r2SCAN meta-GGA predicts that Ca2Zn2In3 (Cmcm) has a mean Bader charge (Ca) of 1.38 e, a mean Bader charge (Zn) of -0.29 e and a mean Bader charge (In) of -0.72 e.
r²SCAN+rVV10 gives La5InSe4 (I4/m) a bulk modulus of 66 GPa.